First-principles data

r²SCAN gives Zn3Sn2O7 (Cmc21) an atomic volume of 11.1 Å^3/atom.